{"compound": "PbCuVO4(OH)", "space_group": "Pnma", "method": "HSE", "max abs(m) in Cu atomic spheres [Bohr magnetons]": 0.76}
{"compound": "Y2Co3NiGe4", "space_group": "P-4m2", "method": "r²SCAN", "closest Co–Ge contact distance [angstrom]": 2.31, "closest Ni–Ge contact distance [angstrom]": 2.38, "closest Y–Ge contact distance [angstrom]": 3.09}